Simulation summary

According to PBEsol, Ru4CoAu4 [I4/mmm] (-3.6% biaxial strain in the (100) plane) has a calculated band gap of 0.0 eV.
At the HSE06 level, TbVO3 [Pnma] (remark: 4f levels left out) shows a calculated band gap of 2.3 eV.
According to r2SCAN, Cs₈(N₃)₇(OH) [Pmm2, no. 25] has a calculated band gap of 3.9 eV.
At the HSE06 level, K₃Er₂YSe₆ [C2/m, no. 12] (remark: 4f levels left out) shows a calculated band gap of 2.8 eV.